TlCuPdZr (F-43m) by SevenNet-0 (machine-learned potential) → unit cell volume 286.8 Å³, number of atoms in the cell 16, volume per atom 17.92 Å³
Ti8BN7 (Fm-3m) by r2SCAN meta-GGA → unit cell volume (64 atoms) 619.5 Å³, volume per atom 9.680 Å³
Fe6BaAs4O20 (Pm) by r2SCAN+U → unit cell volume (31 atoms) 475.8 Å³, volume per atom 15.35 Å³
TaRhSn (F-43m) by PET-OMAD-S (machine-learned potential) → unit cell volume 228.7 Å³, number of atoms in the cell 12